orthorhombic potassium copper sulfide (KCuS) (space group Pnma), temperature: 300 by Boltzmann equation in PET-MAD, on a structure that the potential relaxed and DFT didn't → orientationally averaged κ_ph at T = 300 K from the BTE with MLIP force constants 1.14 W/m-K, lattice thermal conductivity (LTC) along the highest-LTC direction, MLFF-based BTE, 300 K 1.86 W/m-K, lattice thermal conductivity along the least conductive direction at 300 K (BTE, machine-learned potential) 0.63 W/m-K, ratio of maximum to minimum directional lattice thermal conductivity at 300 K from the Boltzmann transport equation with a machine learning interatomic potential 2.94, mean phonon thermal conductivity κ_ph at 300 K for isotopically pure material (Boltzmann transport, machine-learned force field) 1.14 W/m-K, average phonon linewidth-to-frequency ratio at 300 K from the Boltzmann transport equation with a machine-learned interatomic potential 5.2 %
orthorhombic neodymium tantalum oxide (Nd3TaO7) (space group C2221), temperature: 300 by Boltzmann equation in PET-OMat, on a structure that the potential relaxed and DFT didn't → orientationally averaged κ_ph at T = 300 K from the BTE with MLIP force constants 3.05 W/m-K, lattice thermal conductivity (LTC) along the highest-LTC direction, MLFF-based BTE, 300 K 4.34 W/m-K, lattice thermal conductivity along the least conductive direction at 300 K (BTE, machine-learned potential) 2.15 W/m-K, ratio of maximum to minimum directional lattice thermal conductivity at 300 K from the Boltzmann transport equation with a machine learning interatomic potential 2.02, mean phonon thermal conductivity κ_ph at 300 K for isotopically pure material (Boltzmann transport, machine-learned force field) 3.06 W/m-K, average phonon linewidth-to-frequency ratio at 300 K from the Boltzmann transport equation with a machine-learned interatomic potential 3.1 %